DFT results

r²SCAN predicts that tetragonal RbTlCaF4 [#107] has a mean Bader charge (Rb) of 0.90 e, a mean Bader charge (Tl) of 0.85 e, a mean Bader charge (Ca) of 1.65 e and a mean Bader charge (F) of -0.85 e. r2SCAN+U gives orthorhombic Tl2UF6 [#71] a mean Bader charge (Tl) of 0.90 e, a mean Bader charge (U) of 2.88 e and a mean Bader charge (F) of -0.78 e. r2SCAN+rVV10 gives rhombohedral Cu2RuCl6 [#148] a mean Bader charge (Cu) of 0.79 e, a mean Bader charge (Ru) of 1.27 e and a mean Bader charge (Cl) of -0.47 e. r²SCAN gives orthorhombic Cu2GeS3 [#43] a mean Bader charge (Cu) of 0.55 e, a mean Bader charge (Ge) of 1.30 e and a mean Bader charge (S) of -0.80 e. r²SCAN gives monoclinic Na3CrPu2Se6 [#12] a mean Bader charge (Na) of 0.86 e, a mean Bader charge (Cr) of 1.30 e, a mean Bader charge (Pu) of 1.73 e and a mean Bader charge (Se) of -1.22 e. r2SCAN+U gives orthorhombic FrPu2Cl7 [#65] a mean Bader charge (Fr) of 0.92 e, a mean Bader charge (Pu) of 2.10 e and a mean Bader charge (Cl) of -0.73 e. r²SCAN predicts that tetragonal PdAg2 [#139] has a mean Bader charge (Pd) of -0.16 e and a mean Bader charge (Ag) of 0.08 e. r²SCAN gives hexagonal YSc2Ga6 [#191] a mean Bader charge (Y) of 1.50 e, a mean Bader charge (Sc) of 1.46 e and a mean Bader charge (Ga) of -0.74 e. r²SCAN gives tetragonal Ca2CrPt4Ge3 [#115] a mean Bader charge (Ca) of 1.45 e, a mean Bader charge (Cr) of 0.87 e, a mean Bader charge (Pt) of -1.13 e and a mean Bader charge (Ge) of 0.25 e. r²SCAN gives monoclinic CaP4O11 [#14] a mean Bader charge (Ca) of 1.71 e, a mean Bader charge (P) of 3.87 e and a mean Bader charge (O) of -1.56 e. r2SCAN+rVV10 predicts that hexagonal VMoSe2S2 [#187] has a mean Bader charge (V) of 1.53 e, a mean Bader charge (Mo) of 1.04 e, a mean Bader charge (Se) of -0.50 e and a mean Bader charge (S) of -0.78 e. r2SCAN+rVV10 gives orthorhombic Ba2TbInSe5 [#36] a mean Bader charge (Ba) of 1.46 e, a mean Bader charge (Tb) of 1.87 e, a mean Bader charge (In) of 1.10 e and a mean Bader charge (Se) of -1.18 e. r²SCAN gives tetragonal Na6SnO5 [#107] a mean Bader charge (Na) of 0.84 e, a mean Bader charge (Sn) of 2.36 e and a mean Bader charge (O) of -1.48 e. r²SCAN gives orthorhombic V3W3Cr2 [#71] a mean Bader charge (V) of 0.70 e, a mean Bader charge (W) of -0.71 e and a mean Bader charge (Cr) of 0.01 e. r²SCAN predicts that tetragonal Sc6MgAl [#123] has a mean Bader charge (Sc) of 0.59 e, a mean Bader charge (Mg) of -1.06 e and a mean Bader charge (Al) of -2.46 e. r²SCAN predicts that triclinic Rb2HgAcF8 [#2] has a mean Bader charge (Rb) of 0.91 e, a mean Bader charge (Hg) of 1.61 e, a mean Bader charge (Ac) of 2.48 e and a mean Bader charge (F) of -0.74 e. r2SCAN+rVV10 gives trigonal Zr3SeCl7 [#156] a mean Bader charge (Zr) of 1.95 e, a mean Bader charge (Se) of -1.03 e and a mean Bader charge (Cl) of -0.69 e. r²SCAN gives hexagonal La2Sc [#189] a mean Bader charge (La) of 0.07 e and a mean Bader charge (Sc) of -0.14 e. r²SCAN predicts that tetragonal YScAl2 [#123] has a mean Bader charge (Y) of 1.29 e, a mean Bader charge (Sc) of 1.31 e and a mean Bader charge (Al) of -1.30 e. r2SCAN+rVV10 predicts that rhombohedral Li2MgSnBr6 [#146] has a mean Bader charge (Li) of 0.91 e, a mean Bader charge (Mg) of 1.72 e, a mean Bader charge (Sn) of 1.21 e and a mean Bader charge (Br) of -0.79 e. r2SCAN+rVV10 predicts that orthorhombic H2Te2O3F4 [#43] has a mean Bader charge (H) of 0.67 e, a mean Bader charge (Te) of 2.62 e, a mean Bader charge (O) of -1.20 e and a mean Bader charge (F) of -0.75 e. r²SCAN predicts that orthorhombic CaMg14Bi [#38] has a mean Bader charge (Ca) of 1.18 e and a mean Bader charge (Bi) of -2.31 e. r²SCAN gives orthorhombic Mo2RhPt [#25] a mean Bader charge (Mo) of 0.76 e, a mean Bader charge (Rh) of -0.59 e and a mean Bader charge (Pt) of -0.94 e. r2SCAN+rVV10 gives HgH4TeO6 [Pna21] a mean Bader charge (Hg) of 1.14 e, a mean Bader charge (H) of 0.65 e, a mean Bader charge (Te) of 3.46 e and a mean Bader charge (O) of -1.20 e.